Computed values

N12 gives Ga4B2As3Sb3 [P3m1] (+1.5% biaxial strain in the (0001) plane) an energy relative to the unstrained cell of 4.030 meV/atom and a mean in-plane stress, positive in tension of 1.947 GPa.
r2SCAN predicts that Ba2PbZr3O9 [C2] (+1.2% biaxial strain in the (100) plane) has an energy relative to the unstrained cell of 3.386 meV/atom and a mean in-plane stress, positive in tension of 3.242 GPa.
PET-OMat-S (machine-learned potential) gives BaNb2O6 [Pmma] (-1.2% biaxial strain in the (001) plane) an energy relative to the unstrained cell of 4.058 meV/atom and a mean in-plane stress, positive in tension of -3.741 GPa.
HISS gives Zn3Al [C2/m] (+2% biaxial strain in the (010) plane) (remark: doubtful: the k-mesh, or the interpolation on it, may be too coarse) an energy relative to the unstrained cell of 0.924 meV/atom and a mean in-plane stress, positive in tension of 0.285 GPa.
PBEsol predicts that NaGaCr2O8 [C2/m] (+3.6% biaxial strain in the (100) plane) has an energy relative to the unstrained cell of 9.817 meV/atom and a mean in-plane stress, positive in tension of 3.317 GPa.
SevenNet-l3i5 (machine-learned potential) predicts that ordered Mg0.4Hg0.4Zn0.2Te [I-4m2] (-1% biaxial strain in the (001) plane) has an energy relative to the unstrained cell of 0.770 meV/atom and a mean in-plane stress, positive in tension of -0.359 GPa.
rigid-ion Morse (force field) predicts that ordered Sn0.5Si0.5O2 [Cmmm] (-1.5% biaxial strain in the (001) plane) has an energy relative to the unstrained cell of 7.152 meV/atom and a mean in-plane stress, positive in tension of -7.705 GPa.
PBEsol predicts that ordered PbCdS0.5Se1.5 [Pm] (+3.6% shear strain between [001] and [010]) has an energy relative to the unstrained cell of 2.342 meV/atom and a shear stress of 0.846 GPa.